According to DFT-LDA, Ba₃Y (space group Pmm2, no. 25) has a formation enthalpy of 0.2 eV per atom.

At the r2SCAN meta-GGA level, ScNiRh₄In₂ (space group P4/mmm, no. 123) shows a maximum spin moment within an atomic sphere of 1.13 μB.